Calculated properties

Compound & Symmetry & Case & Theory & Seebeck coefficient α (no doping, 900 K) [uV/K] \\
\hline
BiGeTe3 & #36 & temperature: 900, bands: hse06 & Boltzmann transport at a constant relaxation time (r2SCAN's bands fitted to HSE06's, with spin-orbit coupling) & -96 \\